First-principles data

r²SCAN run on Na4Ni3Pd3 (Cm) (remark: another spin order may be lower) finished: net moment per formula unit = 2.71 μB
r²SCAN run on CoPd5 (Cmmm) finished: net moment per formula unit = 3.87 μB